Computed values

compound & space group & case & method & remark & result \\
\hline
hexagonal La2O3 & P-3m1 & N on O's site next to Y on La's site & HSE06 hybrid DFT & - & metastable (+/0) charge transition level above the VBM 2.06 eV; metastable donor ionization energy (+/0) 3.25 eV \\
orthorhombic Ag$_2$SeO$_4$(111)/rhombohedral RbHoS$_2$(0001) interface & - & - & r2SCAN+rVV10 with HSE06 band edges & 4f levels left out & band offset VBM(Ag$_2$SeO$_4$) − VBM(RbHoS$_2$) -0.83 eV; band offset CBM(Ag$_2$SeO$_4$) − CBM(RbHoS$_2$) -1.95 eV \\